Calculations on Ta4Zn3 (space group P6/mmm, hexagonal) with r²SCAN yield a L* of 80, a colour parameter a* of -2, a colour coordinate b* of 0.00 and a CIELAB chroma of 2. Calculations on BaC8 (space group Fddd, orthorhombic) with r²SCAN yield a L* of 81, a colour parameter a* of -1, a colour coordinate b* of 7 and a CIELAB chroma of 7. With r²SCAN, we obtain for ZrCo2SiB (space group I4mm, tetragonal) a L* of 75, a colour parameter a* of 2, a colour coordinate b* of 5 and a CIELAB chroma of 6. With r²SCAN, we obtain for Sr2Zn15Ga2 (space group R-3m, rhombohedral) a L* of 88, a colour parameter a* of 0.00, a colour coordinate b* of -2 and a CIELAB chroma of 2.